First-principles data

LaRb3O3 (Imma) by r²SCAN -> electron density of states mass 0.51 m_e, effective density of conduction states at 300 K 9.3e+18 per cm³, distance to the next conduction band 1.30 eV, hole mass 3.2 m_e, hole density of states mass 7.4 m_e, effective density of valence states at 300 K 5.1e+20 per cm³
LiNbRhIn (F-43m) by r²SCAN -> bulk modulus 149 GPa
NiAgSbS3 (P212121) by r²SCAN -> formation energy -0.30 eV per atom
GaPO3S (P1), hole carriers by r²SCAN+SOC -> highest power factor over relaxation time (300 K) 10 ×10¹⁰ W/(m K² s), highest power factor over relaxation time (600 K) 13 ×10¹⁰ W/(m K² s), highest power factor over relaxation time (900 K) 11 ×10¹⁰ W/(m K² s)
Zr2AsSe (P4/mmm), (110) surface by r²SCAN (remark: perhaps lowered by a distortion) -> surface energy 0.53 J/m²
BaSbAs (P3m1) by r²SCAN -> volume 32.8 Å³ per atom
Pd6Mg5Si (Cmmm) by r²SCAN -> field gradient Vzz (Si) -0.90 ×10²¹ V/m², field gradient's asymmetry (Si) 0.59
Pb2CaBa3O6 (P-3m1) by r²SCAN -> energy above hull 18 meV/atom, cohesive energy 4.95 eV/atom, density 6.81 g/cm³, formation energy with spin-orbit coupling -2.351 eV/atom